First-principles data

Ni3Y2Ge2 (C2/m)
functional: r2SCAN
unscreened Drude plasma frequency ħω_p: 3.52 eV
minimum unscreened ħω_p over polarizations: 2.30 eV
energy of the lowest-lying plasmon: 15.92 eV
α_s (opaque sample): 45 %
visible light transmittance of a 10 nm film: 28 %
width of the hyperbolic frequency range: 0.00 eV